[r2SCAN meta-GGA] Ni2PtCu2Al5 (R-3m): unit cell volume (hexagonal axes, 30 atoms) = 382.2 Å³, volume per atom = 12.74 Å³